According to DFT (PBEsol), CaAl$_{2}$S$_{4}$ (I422) has a lowest zone-center optical phonon frequency (negative if imaginary) of 74.63 cm^-1, a one-third of the trace of the high-frequency dielectric tensor of 5.276, an isotropically averaged refractive index n(λ → ∞) of 2.297 and a linear birefringence (e-ray index minus o-ray index) of 0.131.

According to DFT (r2SCAN), EuRhIn (Pnma) has a number of 5d electrons per europium atom in filled states of 1.7, a DOS-weighted average of E − E$_{F}$ over occupied Eu 5d states of -2.49 eV, a number of 4f electrons per europium atom in filled states of 6.8, a DOS-weighted average of E − E$_{F}$ over occupied Eu 4f states of -0.35 eV, a number of 4d electrons per rhodium atom in filled states of 8.5 and a DOS-weighted average of E − E$_{F}$ over occupied Rh 4d states of -2.00 eV.

At the DFT (r2SCAN) level, BaAgCu (P$\bar{6}$m2) shows a density ρ of 6.278 g cm⁻³, a mean nearest-neighbour distance of 2.933 angstrom, a unit-cell edge length a of 4.622 angstrom, a lattice parameter c of 4.414 angstrom and a mean distance d$_{avg}$ of the 3 nearest atoms from the Ag site of 2.668 angstrom.

According to DFT (r2SCAN), Zr2Au6Zn (C2/m) has a number of 4d electrons per zirconium atom in filled states of 3.2, a DOS-weighted average of E − E$_{F}$ over occupied Zr 4d states of -2.89 eV, a number of 5d electrons per gold atom in filled states of 9.6, a DOS-weighted average of E − E$_{F}$ over occupied Au 5d states of -5.01 eV, a number of 3d electrons per zinc atom in filled states of 10 and a DOS-weighted average of E − E$_{F}$ over occupied Zn 3d states of -7.53 eV.

According to r2SCAN+rVV10, CsTl$_{4}$Cl$_{5}$ (Immm) has an electric field gradient (EFG) V$_{zz}$ at cesium nuclei of 6.31 ×10²¹ V/m², a Cs quadrupolar asymmetry parameter η$_{Q}$ of 0.89, a Cs NQCC (absolute value) of 0.524 MHz and a highest Cs NQR frequency of 0.103 MHz.

At the DFT (r2SCAN) level, Eu$_{2}$Co$_{4}$AsP$_{3}$ (Amm2) (remark: doubtful: it relaxed to a cell whose proportions differ from the given one's by over 8%) shows a lowest zone-center optical phonon frequency (negative if imaginary) of 93.45 cm^-1.

At the DFT (r2SCAN) level, Cu2AgAl2 (P4/mbm) shows a reflectance at 450 nm of 74 %, a reflectance at 550 nm of 73 %, a reflectance at 633 nm of 74 % and a reflectance at 650 nm of 73 %.

According to DFT (PBE), hcp Tb (P63/mmc) has a compression modulus of 38 GPa. Experimentally, it has a bulk modulus of 39.9 GPa (298 K, isothermal).

According to DFT (r2SCAN), Ca5AuSi2 (I4/mcm) has a Si–Si nearest-neighbor distance of 2.41 angstrom, a shortest Ca–Si distance of 3.07 angstrom and a shortest Ca–Au distance of 3.25 angstrom.

At the DFT (r2SCAN) level, BaRhIr$_{2}$Ga$_{4}$ (R$\bar{3}$m) shows a reflection dip wavelength λ$_{dip}$ of 650 nm and a reflectance at the local minimum of the reflection spectrum of 47 %.

At the DFT (r2SCAN) level, AgAu$_{4}$Zn$_{2}$Si (R$\bar{3}$m) shows an Ag quadrupolar asymmetry parameter η$_{Q}$ of 0.00, an electric field gradient (EFG) V$_{zz}$ at zinc nuclei of 5.69 ×10²¹ V/m², a Zn quadrupolar asymmetry parameter η$_{Q}$ of 0.00, a Zn NQCC (absolute value) of 16.8 MHz and a highest Zn NQR frequency of 5.03 MHz.

According to r2SCAN+rVV10, La$_{3}$AgSnSe$_{7}$ (P6$_{3}$) has an average volume per atom of 26.5 Å³ per atom.

At the DFT (r2SCAN) level, NpNbO$_{4}$ (C2/c) shows a m$_{h}$* (9° from a) of 7.0 m_e and a hole effective mass at 9° from the c* axis of 14 m_e.

According to SevenNet-l3i5 (machine-learned potential), Ca$_{2}$CdSe$_{3}$ (Immm) (remark: without LO-TO splitting) has a highest optical phonon frequency at Γ of 255 cm^-1.

According to DFT (r2SCAN), Fe(N$_{2}$H$_{4}$)(PO$_{4}$) (Pccn) has a N NQCC (absolute value) of 4.40 MHz and a highest N NQR frequency of 4.25 MHz.

According to rVV10, C$_{5}$H$_{3}$ClN$_{2}$O$_{2}$ (P1) (6 GPa) has a lowest zone-center optical phonon frequency (negative if imaginary) of 88.40 cm^-1.